First-principles data

r²SCAN gives PHS2 (110) (space group Pna21) a specific surface energy of 0.05 J m-2.